Simulation summary

YCu3Ti4O12 (Im-3) / r2SCAN+U / Js: 0.11 T / spin polarisation at the Fermi level: -100 %
Cs3CeU2Te6 (C2/m) / r2SCAN+rVV10 / a-axis electron effective mass: 0.85 mₑ / electron m* (∥ b): 0.85 mₑ / effective electron mass along c*: 1.0 mₑ
orthorhombic Hf2PbCaO6 (Imm2), +3% biaxial strain in the (100) plane / PBEsol (remark: without LO-TO splitting) / highest-frequency Γ mode without LO–TO splitting: 763 1/cm
tetragonal W4VSi3 (I4/mcm) / r2SCAN / E_form: -0.29 eV/atom
tetragonal CuRuHfSi2 (I-4m2) / r2SCAN / frequency of the lowest Γ-point optical mode (negative values denote imaginary frequencies): 114.9 1/cm
monoclinic HoLa2Na3Se6 (C2/m) / r2SCAN+rVV10 / Vzz(La): 3.64 ×10²¹ V/m² / EFG asymmetry (La): 0.10 / La quadrupolar coupling magnitude: 18.1 MHz / highest NQR transition frequency for La: 3.88 MHz
BeSe(110) [F-43m]/Ba2ZnO3(001) [C2/c] / r2SCAN+rVV10 / work of separation: 1.40 J/m^2 / shortest nearest-neighbour distance across the interface: 1.47 Å / interface dipole Δ: 2.43 eV
monoclinic MnP4 (C2/c) / r2SCAN (remark: the magnetic order is undecided) / maximum local moment m_max: 1.21 μ_B / Js: 0.00 T / spin polarization ratio at the Fermi energy (absolute value): 0.00 % / energy advantage of parallel spin alignment over the best alternative arrangement: -4 meV per magnetic atom
tetragonal V2Sc2Ge2N (I4/mmm) / r2SCAN / volume: 15.8 Å³/atom
tetragonal TiZnBaSe4 (P4/nbm) / r2SCAN + SOC / undoped conductivity σ divided by scattering time τ at 900 K: 4.1e-05 ×10¹⁸ per Ω m s
triclinic C18H17N3OS (P-1) / r2SCAN+rVV10 / volume: 9.3 Å³/atom
SnGeTe2 (Pm) / r2SCAN+rVV10 / magnetic moment: 0.00 μ_B/atom
skutterudite Os4CeP12, at 300 K / r2SCAN / median phonon mean free path for heat conduction: 150 nm / median phonon group velocity (heat-carrying modes): 3.5 km s⁻¹ / median lifetime of heat-carrying phonons: 46 ps
Tl2Hg3S4 (C2/c) / PBEsol / E_form: -0.23 eV/atom
triclinic Mo2Ag2O7 (P-1), Er at the Ag position, site 2i at 0.23 0.73 0.54 / r2SCAN with HSE06 band edges (remark: further charges may be stable; 4f levels left out) / (2+/+) CTL above the VBM: 2.15 eV / (2+/+) CTL below the CBM: 0.94 eV
orthorhombic ordered MgTe0.75S0.25 (Pmm2), holes / r2SCAN + SOC / Seebeck coefficient (1e+18 cm⁻³ doping, 600 K): 608 μV K⁻¹ / Seebeck coefficient (1e+19 cm⁻³ doping, 600 K): 409 μV K⁻¹ / Seebeck coefficient (1e+20 cm⁻³ doping, 600 K): 212 μV K⁻¹ / Seebeck coefficient (1e+21 cm⁻³ doping, 600 K): 58 μV K⁻¹